Within r2SCAN, tetragonal La2SeSF2 (P4mm) is found to have an electronic permittivity of 5.52, an ionic permittivity of 12.2, a refractive index of 2.35, a birefringence of 0.261, a reflectance below the gap of 0.162 and an electronic polarisability of 17.1 Å³ per formula unit.
tetragonal Ba8AuP5 (barium gold phosphide) (I-4) was studied in r2SCAN+rVV10, where its electron density of states mass equals 4.6 m_e, its effective density of conduction states at 300 K equals 2.5e+20 per cm³, its distance to the next conduction band equals 0.06 eV, its hole mass equals 2.5 m_e, its hole density of states mass equals 6.2 m_e and its effective density of valence states at 300 K equals 3.9e+20 per cm³.
Negative charge carriers (e⁻) in double perovskite Ba2InSbO6 was studied in r2SCAN + SOC, where its Seebeck coefficient at 600 K (doping 1e+18 per cm³) equals -386 μV/K, its Seebeck coefficient at 600 K (doping 1e+19 per cm³) equals -197 μV/K and its Seebeck coefficient at 600 K (doping 1e+20 per cm³) equals -63 μV/K.
Within r2SCAN + SOC, negative charge carriers (e⁻) in monoclinic ZnH2Se2O8 (P2_1/c) is found to have a Seebeck coefficient at 300 K (doping 1e+18 per cm³) of -414 μV/K, a Seebeck coefficient at 300 K (doping 1e+19 per cm³) of -223 μV/K and a Seebeck coefficient at 300 K (doping 1e+20 per cm³) of -74 μV/K.
Within r2SCAN+rVV10, monoclinic Na3AgU2Te6 (sodium silver uranium telluride) (C2/m) is found to have a hole mass (at 4° from a) of 3.6 m_e, a hole mass (along b) of 5.4 m_e and a hole mass (at 4° from the normal to the ab plane) of 31 m_e.
The Ba-Ta pair (Ba_Hf–Ta_Hf) in monoclinic hafnium(IV) oxide was studied in HSE06 (remark: the host may rearrange around Ba_Hf–Ta_Hf(+2); a lower state of Ba_Hf–Ta_Hf(+2) may be missing; the host may rearrange around Ba_Hf(+1); a lower state of Ba_Hf(+1) may be missing), where its binding energy (positive if they attract) (Fermi level at the host's own trapped hole's level) equals 0.10 eV.
A Hg-for-Tl substitution in orthorhombic thallium cadmium trichloride (Imma) (1 out of 6) was studied in LDA, where its net spin moment of the cell equals 0.948 μB and its largest spin moment on one atom equals 0.318 μB.
rhombohedral Cu-Au-Zn compound CuAu6Zn8 (R-3) was studied in r2SCAN, where its volume equals 17 Å³/atom.
Within r2SCAN+rVV10, IrSe2 (P-1) is found to have an energy above hull of 66 meV/atom, a cohesive energy of 4.68 eV/atom, a density of 9.07 g/cm³ and a formation energy with spin-orbit coupling of -0.347 eV/atom.
Cs2KNaS2 (Ibam) was studied in r2SCAN+rVV10, where its distance to the next valence band equals 0.00 eV.
tetragonal titanium monoboride (I4_1/amd) was studied in PET-OMat-S (machine-learned potential), where its formation energy equals -0.8 eV/atom. In the lab, TiB (Pnma) shows a formation enthalpy of -160.25 kJ/mol (298 K).
Within PBEsol, RbCuWO4 (I-4) (+1.5% biaxial strain in the (001) plane) is found to have a volume of 19 Å³/atom.
Within r2SCAN+U shifted to the HSE06 gap, monoclinic NiPdAlF6 (nickel palladium aluminum fluoride) (C2/c) is found to have an onset of direct absorption at 1 per μm of 3.44 eV, a calculated onset above band gap of 0.05 eV, an onset of direct absorption at 10 per μm of 5.54 eV, a direct absorption at 589 nm of 0.00 per μm and an efficiency of an ideal solar cell 0.5 μm thick by direct absorption of 0.5 %.
tetragonal La-Ru-Sn compound LaRu2Sn2(1 0 4) (P4/nmm) was studied in r2SCAN, where its surface energy equals 1.2 J/m2.
Within r2SCAN+rVV10, orthorhombic silicon monoselenide (Imma) (remark: elastically unstable) is found to have an elastic constant (C44) of -5.6 GPa, an elastic constant (C55) of 13.4 GPa and an elastic constant (C66) of 8.5 GPa.
Within r2SCAN+rVV10, Rb3Ce2YTe6 (C2/m) (at 300 K) is found to have a lattice thermal conductivity (a) of 2.7 W/(m K), a lattice thermal conductivity (b) of 2.4 W/(m K) and a lattice thermal conductivity (c) of 1.8 W/(m K).
K3NbTe4 (I-43m) was studied in r2SCAN+rVV10, where its formation energy equals -0.9 eV/atom.
Within r2SCAN + SOC, hole carriers in rhombohedral ordered ZnSe0.75S0.25 (R3m) is found to have a Seebeck coefficient at 300 K (doping 1e+18 per cm³) of 442 μV/K, a Seebeck coefficient at 300 K (doping 1e+19 per cm³) of 254 μV/K and a Seebeck coefficient at 300 K (doping 1e+20 per cm³) of 111 μV/K.
alpha-chromium(III) oxyhydroxide (R3m) was studied in r2SCAN+U+rVV10 (remark: without LO-TO splitting), where its highest zone-center phonon equals 1973 cm-1.
Within r2SCAN, cubic La2Ir2O7 (lanthanum iridium oxide) (Fd-3m) is found to have a mean Bader charge (La) of 2.16 e, a mean Bader charge (Ir) of 1.77 e and a mean Bader charge (O) of -1.12 e.
tetragonal Ba-Ag-In compound Ba4AgIn3 (P4/mmm) was studied in r2SCAN, where its electrons per atom (filled shells, In 5p) equals 2.6 and its band centre from the Fermi level (filled shells, In 5p) equals -1.04 eV.
Within r2SCAN, the (1 0 1) surface plane of tetragonal LaNiSi (lanthanum nickel silicide) (I4_1md) (La termination above Si) is found to have a work function of 2.6 eV.
rhombohedral Sc-Pd-Pt-Cu compound Sc4PdPtCu2 (R-3m) was studied in r2SCAN, where its electrons per atom (filled shells, Cu 3d) equals 9.7 and its band centre from the Fermi level (filled shells, Cu 3d) equals -3.27 eV.
orthorhombic BaMnF5 (barium manganese fluoride) (P2_12_12_1) was studied in r2SCAN+U and HSE06 (remark: signs depend on the cell's orientation), where its piezoelectric stress coefficient (e14) equals 0.12 C/m², its piezoelectric stress coefficient (e25) equals 0.01 C/m² and its piezoelectric stress coefficient (e36) equals 0.02 C/m².